{"compound": "MoRhCo2", "space_group": "#156", "system": "(11-20) facet, 5.3 Å thick layer", "method": "DFT (r2SCAN)", "specific surface energy [J/m^2]": 2.37}
{"compound": "Ba2PCl", "space_group": "#166", "system": "positive charge carriers (holes)", "method": "HSE06+SOC", "maximum power factor divided by relaxation time at 300 K [×10¹⁰ W/(m K² s)]": 19, "maximum power factor divided by relaxation time at 600 K [×10¹⁰ W/(m K² s)]": 21, "maximum power factor divided by relaxation time at 900 K [×10¹⁰ W/(m K² s)]": 23}
{"compound": "Ti6CO2", "space_group": "#58", "method": "DFT (r2SCAN)", "bare plasma frequency ωpl [eV]": 2.16, "vF,rms [×10⁵ m/s]": 1.81, "product of resistivity and mean free path [×10⁻¹⁶ Ω m²]": 20.9, "lowest plasma frequency ωp [eV]": 1.76, "largest intraband plasma frequency [eV]": 2.42, "ρ × λ (best axis) [×10⁻¹⁶ Ω m²]": 16.4}
{"compound": "B0.58Si0.42O1.537N0.116 glass", "method": "r2SCAN+rVV10", "remark": "a learned potential made the glass; the cells have voids", "average Born effective charge of B [e]": 2.18, "average Born effective charge of N [e]": -1.83, "average Born effective charge of O [e]": -1.59, "average Born effective charge of Si [e]": 3.25}